First-principles data

## LiLaW2O8 (No. 82)
PBEsol results
unit-cell volume (24 atoms): 315.7 Å³